Sc4PdPt2Au in R-3m | r2SCAN meta-GGA | scandium 3d occupation number per atom 1.8 | scandium 3d band centre (filled states only, Fermi level at zero) -2.73 eV | palladium 4d occupation number per atom 9.3 | palladium 4d band centre (filled states only, Fermi level at zero) -3.61 eV | platinum 5d occupation number per atom 9.0 | platinum 5d band centre (filled states only, Fermi level at zero) -3.75 eV
AlGa2BAs4 in P3m1 | DFT (PBEsol) | cell volume per atom 20.4 Å³/atom
ordered Mg0.75Cd0.25F2 in Cmmm, -1.5% biaxial strain parallel to (100) | DFT-LDA | total energy per atom referenced to zero strain 4.051 meV per atom | ⟨σ∥⟩ (tension positive) -3.800 GPa
MoNb3Ta2 in Cmmm | r2SCAN meta-GGA | ε1 at 633 nm -1.3 | imaginary part of the dielectric function at 633 nm 21
FeMnB in Cmcm | r2SCAN meta-GGA | cell volume per atom 9.5 Å³/atom
SnMgLi2Se4 in I-4 | HSE06 hybrid DFT | density 3.807 g/cm3 | average nearest-neighbor distance 2.547 Å | lattice constant a 5.974 Å | lattice parameter c 11.56 Å | mean distance d_avg of the 4 nearest atoms from the Se site 2.559 Å [experiment: SnMgLi2Se4 (orthorhombic): density 3.867 g/cm³ (calculated from X-ray cell)]
Tl4OF2 in I-42m | r2SCAN+rVV10 | E above hull 106 meV per atom | crystal binding energy relative to isolated atoms 3.27 eV per atom | density 9.20 g/cm3 | formation energy E_f calculated with spin–orbit coupling (SOC) -1.185 eV per atom
U3DyRb4S8 in R-3m | r2SCAN+rVV10 | nearest-neighbour Dy–S distance 2.78 Å | nearest-neighbour U–S distance 2.81 Å | nearest-neighbour Rb–S distance 3.30 Å
PdZnBi2O6 in R3 | r2SCAN+SOC (remark: The undoped crystal's own electrons and holes change the coefficient by 10 μV/K or more up to 10¹⁸ per cm³ at 600 K and up to 10¹⁹ at 900 K, and the second set's often at heavier doping and lower temperature too. Those values, of which some even have their sign reversed, hang on the gap, and on giving electrons and holes the same relaxation time. r2SCAN usually makes a gap too narrow. HSE06 gives these bands a gap of 1.74 eV) | 600 K conductivity-to-relaxation-time ratio (undoped) 0.0028 ×10¹⁸ per Ω m s | 900 K conductivity-to-relaxation-time ratio (undoped) 0.091 ×10¹⁸ per Ω m s
MgNi2IrB in P4/mmm, constrained to the IrNi2InB lattice | r2SCAN meta-GGA | magnetization M 0.00 Bohr magnetons per atom
Heusler InAg2Li, hole carriers | r2SCAN+SOC (remark: The undoped crystal's own electrons and holes change the coefficient by 10 μV/K or more up to 10²¹ per cm³ at 300 K, up to 10²¹ at 600 K and up to 10²¹ at 900 K, and the second set's often at heavier doping and lower temperature too. Those values hang on the overlap, and on giving electrons and holes the same relaxation time. r2SCAN can close a real gap) | S (900 K, doping 1e+18 cm⁻³) 1 μV/K | S (900 K, doping 1e+19 cm⁻³) 1 μV/K | S (900 K, doping 1e+20 cm⁻³) 1 μV/K | S (900 K, doping 1e+21 cm⁻³) 0 μV/K
CaRuO4 in Pbcn | r2SCAN meta-GGA | Ru quadrupolar coupling constant CQ (absolute value) 91.7 MHz | maximum ruthenium nuclear quadrupole resonance (NQR) frequency 26.4 MHz
C2F4 in P21/c, at 2 GPa | vdW-DF3-opt1 | theoretical direct band gap 4.990 eV
Ti2ZrMg3N6 in C2/m | r2SCAN meta-GGA (remark: has imaginary modes) | ε_inf 9.24 | RI 3.04 | n_max − n_min 0.640 | sub-bandgap reflectance 0.255 | αel 21.7 Å³ per formula unit | max. polar LO freq. 698 cm-1
Nb8Cu2O21 in C2/m | r2SCAN meta-GGA | E_f -2.65 eV per atom
K2PuF6 in Immm | r2SCAN+U | E above hull 0.0 meV per atom | density 4.78 g/cm3
PdNiCo3Fe5 in Cm | v2-sregTM | magnetization M 2.03 Bohr magnetons per atom
skutterudite IrSb3, conduction-band electrons | r2SCAN+SOC (remark: The undoped crystal's own electrons and holes change the coefficient by 10 μV/K or more up to 10¹⁸ per cm³ at 600 K and up to 10¹⁹ at 900 K, and the second set's often at heavier doping and lower temperature too. Those values, of which some even have their sign reversed, hang on the gap, and on giving electrons and holes the same relaxation time. HSE06 gives these bands a gap of 0.70 eV) | S (900 K, doping 1e+18 cm⁻³) 51 μV/K | S (900 K, doping 1e+19 cm⁻³) -348 μV/K | S (900 K, doping 1e+20 cm⁻³) -262 μV/K | S (900 K, doping 1e+21 cm⁻³) -137 μV/K
CsYBe2Cl8 in R-3 | r2SCAN+rVV10 | avg. Bader vol. (Cs) 36.0 Å3 | avg. Bader vol. (Y) 14.1 Å3 | avg. Bader vol. (Be) 1.8 Å3 | avg. Bader vol. (Cl) 31.0 Å3
GeSn2S4Se2 in C2/m | rev-vdW-DF2 | cell volume per atom 23.2 Å³/atom
ilmenite-type MgGeO3 in R-3 | MACE-MPA-0 (machine-learned potential) | E_f -2.29 eV per atom [experiment: MgGeO3 (phase not stated): formation enthalpy -1208.3 kJ/mol (298 K)]
In2Ba2O5 in P2_1/c | HSE06 hybrid DFT | mean distance d_avg of the 4 nearest atoms from the In site 2.043 Å
Co3InSn5 in P6/mmm | r2SCAN meta-GGA | magnetization 0.081 T | spin polarisation P(EF) -4 %
Ag6SeSF2 in P1 | r2SCAN meta-GGA | G 7.5 GPa | elastic modulus 21.4 GPa | Poisson's ratio ν 0.42 | density 7.07 g/cm3 | bulk modulus 43.4 GPa | universal anisotropy index (5G_V/GR + KV/KR − 6) 3.6